First-principles data

BaSr3Ge2 [P21/m] by r2SCAN meta-GGA => conventional cell volume 421.1 Å³, number of formula units Z 2
tetragonal SrCoRuGe2 [I-4m2, tetragonal] by PET-OMat-S (machine-learned potential) => conventional cell volume 188.6 Å³, number of formula units Z 2
hexagonal ScV2N2I [P-6m2, hexagonal] by SCAN => conventional cell volume 83.46 Å³, number of formula units Z 1
tetragonal Sc5Mo2 [I4/mmm, tetragonal] by GGA-PBEsol => conventional cell volume (14 atoms) 291.8 Å³, volume per atom 20.84 Å³
periclase (MgO) by MACE-MPA-0 (machine-learned potential) => conventional cell volume 77.12 Å³, number of atoms in the cell 8, volume per atom 9.640 Å³
MgPt [P63/mmc] by r2SCAN meta-GGA => conventional cell volume 75.08 Å³, number of atoms in the cell 4, volume per atom 18.77 Å³
cubic Mg3MnCoNi [F-43m, cubic] by r2SCAN meta-GGA => conventional cell volume (96 atoms) 1517 Å³
monoclinic Rb2PdF4 [C2/m, monoclinic] by r2SCAN+rVV10 => conventional cell volume 264.0 Å³, number of formula units Z 2
monoclinic CrZr2NbN4 [C2/m, monoclinic] by GGA-PBEsol => conventional cell volume (Z = 2) 170.3 Å³, volume per atom 10.64 Å³
Nb2CN [Fd-3m] by GGA-PBEsol => conventional cell volume (Z = 16) 691.4 Å³, volume per atom 10.80 Å³
hexagonal ZrNi2Zn3 [P6/mmm, hexagonal] by r2SCAN meta-GGA => conventional cell volume 255.4 Å³, number of formula units Z 3
trigonal Ge2Ga2Te5 [P-3m1, trigonal] by DFT-LDA => conventional cell volume (9 atoms) 227.6 Å³, volume per atom 25.29 Å³
cubic Rh3Pt [Pm-3m, cubic] by GGA-PBEsol => conventional cell volume (Z = 1) 55.42 Å³
hexagonal MoAsI [P-6m2, hexagonal] by rev-vdW-DF2 => conventional cell volume (Z = 2) 129.7 Å³
Li8ZrO6 [R-3] by MACE-MPA-0 (machine-learned potential) => conventional cell volume (hexagonal axes) 415.7 Å³, number of atoms in the cell 45
rhombohedral Hf4Ti3N7 [R-3m, rhombohedral] by GGA-PBEsol => conventional cell volume (hexagonal axes, Z = 3) 442.6 Å³